Calculated properties

formula	space group	functional	result
PbTi2SnO6	Fm-3m	DFT-PBEsol	volume of the conventional unit cell (Z = 4) 478.2 Å³; volume per atom 11.95 Å³
orthorhombic Ta₄CN₃	Fmm2, orthorhombic	PET-MAD-S 1.6 (machine-learned potential)	volume of the conventional unit cell 350.1 Å³; number of formula units Z 4
orthorhombic LaHfNO₂	Pmma, orthorhombic	DFT-r2SCAN	volume of the conventional unit cell (10 atoms) 140.0 Å³
cubic LaIn₃	Pm3̄m, cubic	DFT-r2SCAN	volume of the conventional unit cell (Z = 1) 108.3 Å³
AgCuSb2S4	I-42m	DFT-PBEsol	volume of the conventional unit cell 334.5 Å³; number of formula units Z 2
monoclinic La₂GaSi₃	C2, monoclinic	DFT-r2SCAN	volume of the conventional unit cell 266.1 Å³; number of formula units Z 2; volume per atom 22.18 Å³
orthorhombic Sr₂Au	Pnnm, orthorhombic	DFT-r2SCAN	volume of the conventional unit cell 249.8 Å³; number of atoms in the cell 6
trigonal NaAgCdS₂	P3m1, trigonal	PET-OMat-S (machine-learned potential)	volume of the conventional unit cell 113.1 Å³; number of formula units Z 1
orthorhombic Sr₃AsBi	Pmmn, orthorhombic	SevenNet-0 (machine-learned potential)	volume of the conventional unit cell 373.4 Å³; number of formula units Z 2
FeSi-type OsSi	P213	PET-MAD (a learned potential that was trained on r²SCAN), at its own relaxed structure and not DFT's	volume of the conventional unit cell (8 atoms) 107.4 Å³
trigonal lithium hexafluoromanganate(IV)	P3̄m1, trigonal	CHGNet 0.3.0 (machine-learned potential)	volume of the conventional unit cell 291.9 Å³; number of atoms in the cell 27
orthorhombic Mg₂NiO₃	Immm, orthorhombic	r²SCAN+U	volume of the conventional unit cell (Z = 2) 110.6 Å³
orthorhombic Pd₃Cu₂Ge	Cmmm, orthorhombic	AM05	volume of the conventional unit cell 160.8 Å³; number of atoms in the cell 12
monoclinic Fe₂Ni₃Al	C2/m, monoclinic	DFT-r2SCAN	volume of the conventional unit cell (12 atoms) 136.4 Å³
cubic NbRu₂	Fd3̄m, cubic	PET-MAD-S 1.6 (machine-learned potential)	volume of the conventional unit cell 368.9 Å³; number of atoms in the cell 24; volume per atom 15.37 Å³
ScAlN2	P4/mmm	SCAN	volume of the conventional unit cell 40.11 Å³; number of atoms in the cell 4; volume per atom 10.03 Å³